Simulation summary

MnPd4 (I4/m) by r²SCAN -> bulk modulus K 166 GPa
rock-salt NaF by vdW-DF-cx -> bulk modulus K 44 GPa; vs lab value: bulk modulus = 49 GPa (polycrystal, 298 K)